formula & space group & theory & colour CIELAB (L*) & colour CIELAB (a*) & colour CIELAB (b*) & colour CIELAB (C*) \\
\hline
YFe4B & P6/mmm, No. 191 & DFT (r2SCAN) & 80 & 1 & 3 & 3 \\
Sc4RuIr3 & I4/mmm, No. 139 & DFT (r2SCAN) & 76 & 7 & 17 & 18 \\
SrPd4Si2 & P4_2/mnm, No. 136 & DFT (r2SCAN) & 81 & 3 & 6 & 7 \\
Ba2MgZn4In3 & P-4m2, No. 115 & DFT (r2SCAN) & 79 & 0.00 & 0.00 & 0.00 \\
SmRhSi3 & I4mm, No. 107 & DFT (r2SCAN) & 79 & 1 & 2 & 2 \\
BaY4Al5 & P4/mmm & DFT (r2SCAN) & 82 & -1 & 1 & 1 \\
Ba2CaFeO6 & Fm-3m & r2SCAN+U & 58 & -5 & -12 & 13 \\
Sr3Zn2In9 & Immm, No. 71 & DFT (r2SCAN) & 85 & 0.00 & -2 & 2 \\